With PBE, we obtain for LiFeSnO4 (I-4m2) a unit cell volume of 162.7 Å³, a number of formula units Z of 2 and a volume per atom of 11.62 Å³.